| formula | space group | system | measured | theory | remark | result |
|---|---|---|---|---|---|---|
| Ba2Mg3Pt2 | C2/m | - | - | r2SCAN meta-GGA | metallic, and in good metals electrons carry most of the heat | B/G 2.01; longitudinal sound velocity 3.28 km s⁻¹; transverse elastic wave velocity v$_{t}$ 1.79 km s⁻¹; v$_{m}$ 2.00 km s⁻¹; Debye temperature 199 K; minimal lattice thermal conductivity (k$_{min}$) 0.43 W m-1 K-1 |
| Li4PN3 | Cc | - | - | r2SCAN meta-GGA | - | formation energy relative to the convex hull 46 meV atom⁻¹; E$_{coh}$ 3.84 eV/atom; ρ$_{calc}$ 2.07 g cm⁻³ |
| BaSc$_{2}$Te$_{4}$ | Cmcm, #63 | - | - | r2SCAN+rVV10 | - | size of the Sc NMR quadrupolar coupling C$_{Q}$ 13.4 MHz; highest nuclear quadrupole resonance frequency of scandium 2.85 MHz |
| Rb$_{2}$LiInAs$_{2}$ | Ibam, #72 | - | - | r2SCAN+rVV10 shifted to the HSE06 gap | - | calculated optical absorption onset relative to E$_{g}$ 0.21 eV; direct absorption onset at α = 10 μm⁻¹ 2.32 eV; α$_{dir}$(589 nm) 4.7 per μm; ideal PCE at 0.5 μm absorber thickness (direct transitions only) 25.5 % |
| Ni5B2P | I4/mcm | - | - | r2SCAN meta-GGA | - | closest B–B contact distance 1.82 Å; Ni–B nearest-neighbor distance 2.13 Å; Ni–P nearest-neighbor distance 2.28 Å |
| barium magnesium tungstate (100) (Fm$\bar{3}$m)/ruthenium diarsenide (010) (Pnnm) heterointerface | - | - | - | r2SCAN+rVV10 with HSE06 band edges | - | valence-band edge of Ba$_{2}$MgWO$_{6}$ above that of RuAs$_{2}$ -1.08 eV; conduction-band edge of Ba$_{2}$MgWO$_{6}$ above that of RuAs$_{2}$ 2.21 eV |
| Ti3Cu | P4/mmm | neutral Ti vacancy (next to 12 Ti), 32-atom cell | - | HSE06 hybrid DFT | doubtful: the average over energy may be far from the value at the Fermi level itself, and can even change the other way | electronic density of states near the Fermi level (within about 0.4 eV) 0.780 states/eV per atom |
| δ′-Ti$_{2}$N | - | - | a = 4.226, c = 8.452 Å (tetragonal ordered, annealed at 800 K); Ti2N (P42/mnm): density 4.91 g/cm³ (X-ray density) | r2SCAN meta-GGA | - | unit cell dimension a 4.135 Å; length of lattice vector c 8.863 Å; ρ$_{calc}$ 4.810 g cm⁻³; mean nearest-neighbour distance 2.052 Å; minimum first-shell distance around N 2.052 Å; largest N–ligand distance in the first coordination shell 2.074 Å |